DFT results

crystal; space group; functional; result
w-BN; P63mc; rVV10; conventional cell volume (Z = 2) 24.12 Å³
SnO₂ (tin oxide); Fd3̄m, no. 227; PET-OMat-S (machine-learned potential); unit cell volume (48 atoms) 744.5 Å³
Cs3NbSe2Te2; Fmm2; PET-OMat-S (machine-learned potential); "unit cell volume 1513 Å³; number of atoms in the cell 32"
NbNa₃S₂Se₂; Cmm2, no. 35; PBEsol; cell volume (16 atoms) 681.2 Å³